Simulation summary

At the r²SCAN level, LaAgAl2Si (Imm2) shows a bulk resistivity times mean free path along the axis where the product is largest of 34.6 ×10⁻¹⁶ Ω m².